Calculated properties

MgSn2 (R-3m)
functional: PBEsol
lowest optical-branch frequency at the BZ center (negative for an imaginary mode): 127.0 cm-1
directionally averaged linear coefficient of thermal expansion (CTE) at 300 K: 15.63 ppm/°C
mode-averaged Grüneisen parameter at T = 300 K: 1.305
Cp(300 K): 74.31 J/(mol K)
entropy at 298.15 K: 131.88 J/(mol K)